Computed values

crystal	symmetry	functional	result
tetragonal VW4Si10	I4/mmm, no. 139	DFT (r2SCAN)	phonon energy at 50% accumulation of the 77 K electrical resistivity 19 meV
orthorhombic Cr2Se2BrCl	Pmm2, no. 25	r2SCAN+rVV10 shifted to the HSE06 gap	theoretical optical absorption onset relative to E_g 0.06 eV; direct-transition absorption onset at α = 10 × 10⁴ cm⁻¹ 1.30 eV; ideal PCE at 0.5 μm absorber thickness (direct transitions only) 31.1 %